Calculated properties

Formula	Space group	Theory	Result
As$_4$Hf$_4$IrRh$_3$	P$\bar{4}$3m, no. 215	DFT (LDA)	unit-cell volume 214.6 Å³; number of formula units Z 1
MgNi$_2$Si$_2$	Cmcm, no. 63	DFT-r2SCAN	unit cell volume (20 atoms) 279.0 Å³
NOP	P$\bar{4}$, no. 81	PET-OMAD-S (machine-learned potential)	volume of the unit cell 152.6 Å³; number of atoms in the cell 12; volume per atom 12.72 Å³
AsSb$_2$Te	R$\bar{3}$m, no. 166	r²SCAN+rVV10	cell volume V (hexagonal axes, Z = 3) 328.1 Å³
Ir$_3$Mg	Imm2, no. 44	DFT-r2SCAN	unit cell volume (Z = 2) 115.1 Å³
CrO$_6$V$_2$	P2$_1$, no. 4	r²SCAN+U	cell volume V 178.7 Å³; number of atoms in the cell 18; volume per atom 9.930 Å³
C$_9$H$_7$ClN$_2$S$_2$	P2$_1$, no. 4	r²SCAN+rVV10	conventional cell volume 499.4 Å³; number of formula units Z 2
Cu$_2$HgSeSiTe$_3$	Cm, no. 8	r²SCAN+rVV10	volume of the unit cell (Z = 2) 418.6 Å³
Hg4SSe3	Cm	DFT-PBE	cell volume V 478.2 Å³; number of atoms in the cell 16
Rb2NpF6	P-31m	r²SCAN+U	volume of the unit cell 197.4 Å³; number of atoms in the cell 9
Hf4S5	Cm	r²SCAN+rVV10	conventional cell volume 990.4 Å³; number of formula units Z 6
zirconium titanate	Pc, no. 7	DFT-r2SCAN	cell volume (60 atoms) 646.8 Å³